Computed values

## BaK3 [Fm-3m]
PW91 results
volume of the conventional unit cell (16 atoms): 1128 Å³
volume per atom: 70.47 Å³

## magnesium cadmium mercury sulfide MgCd2HgS4 [P3m1, No. 156]
DFT-PBEsol results
volume of the conventional unit cell: 195.3 Å³
number of formula units Z: 1